Computed values

compound & space group & method & result \\
\hline
K$_2$Na$_4$Be$_2$O$_5$ & P4$_2$/mnm & r2SCAN meta-GGA & in-plane (ab) hole effective mass 6.6 m₀; m*$_h$,∥c 33 m₀ \\
LuVO$_3$ & Pnma & r2SCAN+U & m*$_h$,∥c 5.3 m₀; hole effective mass along the a axis 5.3 m₀; hole eff. mass (b direction) 33 m₀ \\
Y$_6$TaO$_{12}$ & R$\bar{3}$ & r2SCAN meta-GGA & in-plane (ab) hole effective mass 7.7 m₀; m*$_h$,∥c 6.7 m₀ \\
BaMnS$_3$ & Pnma & r2SCAN meta-GGA & hole eff. mass (b direction) 0.69 m₀; m*$_h$,∥c 1.0 m₀; hole effective mass along the a axis 2.5 m₀ \\